Q: What does HSE06 + spin-orbit coupling give for valence-band holes in Ag<sub>2</sub>Hf(BO<sub>3</sub>)<sub>2</sub> (space group No. 12)?
A: The Seebeck coefficient at 900 K and a carrier concentration of 1e+18 cm⁻³ is 811 uV/K, the Seebeck coefficient at 900 K and a carrier concentration of 1e+19 cm⁻³ is 613 uV/K, the Seebeck coefficient at 900 K and a carrier concentration of 1e+20 cm⁻³ is 415 uV/K and the Seebeck coefficient at 900 K and a carrier concentration of 1e+21 cm⁻³ is 224 uV/K.

Task: estimate the r²SCAN + spin-orbit coupling result for negative charge carriers (e⁻) in NaSb (space group No. 14) (remark: The undoped crystal's own electrons and holes change the coefficient by 10 μV/K or more up to 10¹⁸ per cm³ at 600 K and up to 10¹⁹ at 900 K, and the second set's often at heavier doping and lower temperature too. Those values hang on the gap, and on giving electrons and holes the same relaxation time. r2SCAN usually makes a gap too narrow. HSE06 gives these bands a gap of 0.89 eV).
Answer: Seebeck coefficient at 900 K and a carrier concentration of 1e+18 cm⁻³ -242 uV/K, Seebeck coefficient at 900 K and a carrier concentration of 1e+19 cm⁻³ -394 uV/K, Seebeck coefficient at 900 K and a carrier concentration of 1e+20 cm⁻³ -246 uV/K and Seebeck coefficient at 900 K and a carrier concentration of 1e+21 cm⁻³ -110 uV/K

Task: estimate the r²SCAN + spin-orbit coupling result for negative charge carriers (e⁻) in SnW<sub>2</sub>O<sub>8</sub> (space group No. 13).
Answer: Seebeck coefficient at 900 K and a carrier concentration of 1e+18 cm⁻³ -658 uV/K, Seebeck coefficient at 900 K and a carrier concentration of 1e+19 cm⁻³ -460 uV/K, Seebeck coefficient at 900 K and a carrier concentration of 1e+20 cm⁻³ -269 uV/K and Seebeck coefficient at 900 K and a carrier concentration of 1e+21 cm⁻³ -108 uV/K

Task: estimate the r²SCAN + spin-orbit coupling result for negative charge carriers (e⁻) in CuSn<sub>2</sub>As<sub>3</sub> (space group No. 9) (remark: The undoped crystal's own electrons and holes change the coefficient by 10 μV/K or more up to 10¹⁹ per cm³ at 300 K, up to 10²⁰ at 600 K and up to 10²⁰ at 900 K, and the second set's often at heavier doping and lower temperature too. Those values hang on the overlap, and on giving electrons and holes the same relaxation time. r2SCAN can close a real gap).
Answer: Seebeck coefficient at 900 K and a carrier concentration of 1e+18 cm⁻³ -67 uV/K, Seebeck coefficient at 900 K and a carrier concentration of 1e+19 cm⁻³ -77 uV/K, Seebeck coefficient at 900 K and a carrier concentration of 1e+20 cm⁻³ -131 uV/K and Seebeck coefficient at 900 K and a carrier concentration of 1e+21 cm⁻³ -73 uV/K

Task: estimate the HSE06 + spin-orbit coupling result for valence-band holes in LiCl·H<sub>2</sub>O (space group No. 63).
Answer: Seebeck coefficient at 900 K and a carrier concentration of 1e+18 cm⁻³ 881 uV/K, Seebeck coefficient at 900 K and a carrier concentration of 1e+19 cm⁻³ 682 uV/K, Seebeck coefficient at 900 K and a carrier concentration of 1e+20 cm⁻³ 484 uV/K and Seebeck coefficient at 900 K and a carrier concentration of 1e+21 cm⁻³ 288 uV/K

Task: estimate the HSE06 + spin-orbit coupling result for valence-band holes in LaGeBO<sub>5</sub> (LBGO) (space group No. 144).
Answer: Seebeck coefficient at 900 K and a carrier concentration of 1e+18 cm⁻³ 760 uV/K, Seebeck coefficient at 900 K and a carrier concentration of 1e+19 cm⁻³ 562 uV/K, Seebeck coefficient at 900 K and a carrier concentration of 1e+20 cm⁻³ 363 uV/K and Seebeck coefficient at 900 K and a carrier concentration of 1e+21 cm⁻³ 155 uV/K

Task: estimate the HSE06 + spin-orbit coupling result for valence-band holes in ReGaSi (space group No. 129).
Answer: Seebeck coefficient at 900 K and a carrier concentration of 1e+18 cm⁻³ 133 uV/K, Seebeck coefficient at 900 K and a carrier concentration of 1e+19 cm⁻³ 345 uV/K, Seebeck coefficient at 900 K and a carrier concentration of 1e+20 cm⁻³ 200 uV/K and Seebeck coefficient at 900 K and a carrier concentration of 1e+21 cm⁻³ 59 uV/K

Q: What does r²SCAN + spin-orbit coupling give for negative charge carriers (e⁻) in MoS<sub>2</sub> (moly disulfide) (space group No. 194)?
A: The Seebeck coefficient at 900 K and a carrier concentration of 1e+18 cm⁻³ is -758 uV/K, the Seebeck coefficient at 900 K and a carrier concentration of 1e+19 cm⁻³ is -566 uV/K, the Seebeck coefficient at 900 K and a carrier concentration of 1e+20 cm⁻³ is -369 uV/K and the Seebeck coefficient at 900 K and a carrier concentration of 1e+21 cm⁻³ is -182 uV/K.

Q: What does HSE06 + spin-orbit coupling give for valence-band holes in GaTe (gallium monotelluride) (space group No. 166)?
A: The Seebeck coefficient at 900 K and a carrier concentration of 1e+18 cm⁻³ is 308 uV/K, the Seebeck coefficient at 900 K and a carrier concentration of 1e+19 cm⁻³ is 303 uV/K and the Seebeck coefficient at 900 K and a carrier concentration of 1e+20 cm⁻³ is 136 uV/K.

Q: What does HSE06 + spin-orbit coupling give for valence-band holes in Bi<sub>6</sub>GeTe<sub>10</sub> (space group No. 166)?
A: The Seebeck coefficient at 900 K and a carrier concentration of 1e+19 cm⁻³ is 22 uV/K and the Seebeck coefficient at 900 K and a carrier concentration of 1e+20 cm⁻³ is 157 uV/K.

Q: What does r²SCAN + spin-orbit coupling give for electrons in YAgP2S6 (space group P-31c)?
A: The Seebeck coefficient at 900 K and a carrier concentration of 1e+18 cm⁻³ is -748 uV/K, the Seebeck coefficient at 900 K and a carrier concentration of 1e+19 cm⁻³ is -550 uV/K, the Seebeck coefficient at 900 K and a carrier concentration of 1e+20 cm⁻³ is -351 uV/K and the Seebeck coefficient at 900 K and a carrier concentration of 1e+21 cm⁻³ is -149 uV/K.

Q: What does HSE06 + spin-orbit coupling give for valence-band holes in BiSF (space group No. 62)?
A: The Seebeck coefficient at 900 K and a carrier concentration of 1e+18 cm⁻³ is 811 uV/K, the Seebeck coefficient at 900 K and a carrier concentration of 1e+19 cm⁻³ is 613 uV/K, the Seebeck coefficient at 900 K and a carrier concentration of 1e+20 cm⁻³ is 415 uV/K and the Seebeck coefficient at 900 K and a carrier concentration of 1e+21 cm⁻³ is 218 uV/K.

Q: What does HSE06 + spin-orbit coupling give for valence-band holes in matlockite-type lead fluoride iodide?
A: The Seebeck coefficient at 900 K and a carrier concentration of 1e+18 cm⁻³ is 754 uV/K, the Seebeck coefficient at 900 K and a carrier concentration of 1e+19 cm⁻³ is 556 uV/K, the Seebeck coefficient at 900 K and a carrier concentration of 1e+20 cm⁻³ is 362 uV/K and the Seebeck coefficient at 900 K and a carrier concentration of 1e+21 cm⁻³ is 190 uV/K.

Task: estimate the HSE06 + spin-orbit coupling result for negative charge carriers (e⁻) in La<sub>3</sub>Ge<sub>3</sub>Cl<sub>2</sub> (space group No. 12).
Answer: Seebeck coefficient at 900 K and a carrier concentration of 1e+18 cm⁻³ -26 uV/K, Seebeck coefficient at 900 K and a carrier concentration of 1e+19 cm⁻³ -26 uV/K, Seebeck coefficient at 900 K and a carrier concentration of 1e+20 cm⁻³ -25 uV/K and Seebeck coefficient at 900 K and a carrier concentration of 1e+21 cm⁻³ -20 uV/K

Task: estimate the r²SCAN + spin-orbit coupling result for holes in BaCuTeF (space group P4/nmm) (remark: The undoped crystal's own electrons and holes change the coefficient by 10 μV/K or more up to 10¹⁸ per cm³ at 900 K, and the second set's often at heavier doping and lower temperature too. Those values hang on the gap, and on giving electrons and holes the same relaxation time. r2SCAN usually makes a gap too narrow. HSE06 gives these bands a gap of 1.72 eV).
Answer: Seebeck coefficient at 900 K and a carrier concentration of 1e+18 cm⁻³ 609 uV/K, Seebeck coefficient at 900 K and a carrier concentration of 1e+19 cm⁻³ 439 uV/K, Seebeck coefficient at 900 K and a carrier concentration of 1e+20 cm⁻³ 249 uV/K and Seebeck coefficient at 900 K and a carrier concentration of 1e+21 cm⁻³ 105 uV/K

Q: What does HSE06 + spin-orbit coupling give for negative charge carriers (e⁻) in Y<sub>3</sub>BiO<sub>7</sub> (space group No. 2)?
A: The Seebeck coefficient at 900 K and a carrier concentration of 1e+18 cm⁻³ is -610 uV/K, the Seebeck coefficient at 900 K and a carrier concentration of 1e+19 cm⁻³ is -412 uV/K, the Seebeck coefficient at 900 K and a carrier concentration of 1e+20 cm⁻³ is -222 uV/K and the Seebeck coefficient at 900 K and a carrier concentration of 1e+21 cm⁻³ is -68 uV/K.